wolframite indium orthotantalate, antisite In on the Ta sublattice, Δμ at the growth limit of lowest defect ΔH_f by r2SCAN with HSE06 band edges (remark: further charges may be stable) => defect formation energy at mid-gap 1.52 eV
stannite-type Cu2HgSnTe4, Co substitutional on Sn, Δμ at the growth limit of lowest defect ΔH_f by r2SCAN+rVV10 with HSE06 band edges => defect formation energy at mid-gap 1.03 eV
C5H5AgClN3O3 in P2_12_12, N-site vacancy, Wyckoff position 4c at (0.07, 0.65, 0.17), chemical potentials set by the host's decomposition phases by r2SCAN+rVV10 with HSE06 band edges => defect formation energy at mid-gap 1.88 eV
MoFe2P12 in Pbcn, Mo-site vacancy, Δμ at the growth limit of lowest defect ΔH_f by r2SCAN with HSE06 band edges (remark: further charges may be stable) => defect formation energy at mid-gap 3.78 eV